First-principles data

Crystal, Symmetry, Functional, Result
Cu2AgIn, Pmmn, DFT-PBEsol, volume of the unit cell 120.0 Å³; number of atoms in the cell 8
CBrN, I4mm, SevenNet-0+D3(BJ) (machine-learned potential), cell volume 145.4 Å³; number of atoms in the cell 6
Ir1 Sn1 Zr1, F-43m, DFT-r2SCAN, unit-cell volume 257.5 Å³; number of atoms in the cell 12
In1 Sb1 Ti6, Pm-3, DFT-PBEsol, cell volume 138.1 Å³; number of formula units Z 1
Al1 Ga1 N1 Sb1, P-4m2, vdW-DF3-opt1, cell volume (8 atoms) 148.9 Å³; volume per atom 18.61 Å³
cubic NbC, -, SCAN, volume of the unit cell 89.56 Å³; number of atoms in the cell 8
CsNiAsO4, R-3, DFT-HSE06, "unit cell volume (hexagonal axes, 42 atoms) 700.1 Å³"
Ag1 S1 Te2, Cm, rVV10, volume of the unit cell (8 atoms) 218.3 Å³
Ca1 Co3 Ni8 O32 P8, P1, r2SCAN+U, volume of the unit cell 578.8 Å³; number of atoms in the cell 52
Ga4 N7 Y3, C2/m, DFT-PBEsol, volume of the unit cell (Z = 2) 332.1 Å³
Br6 Ir1 Li1 Na2, P-3m1, PET-OMat-S (machine-learned potential), volume of the conventional unit cell 311.5 Å³; number of atoms in the cell 10
Ag1 Mg1 Pd1 Y1, F-43m, DFT-PBEsol, cell volume (Z = 4) 311.5 Å³
Li1 Sb1 Te2, P4mm, DFT-HSE06, unit cell volume 115.9 Å³; number of formula units Z 1; volume per atom 28.99 Å³
C1 Nb1 W1, P4/nmm, PET-MAD-S 1.6 (machine-learned potential), cell volume (Z = 2) 78.42 Å³
Si1 Y3, Pm-3m, DFT-r2SCAN, volume of the conventional unit cell (4 atoms) 100.8 Å³
BaIrAlO6, P-31c, SevenNet-0 (machine-learned potential), cell volume 264.7 Å³; number of atoms in the cell 18